hexagonal HfZrN2(10-11) surface (space group P6_3/mmc, #194) by DFT (r2SCAN) → work function 3.14 eV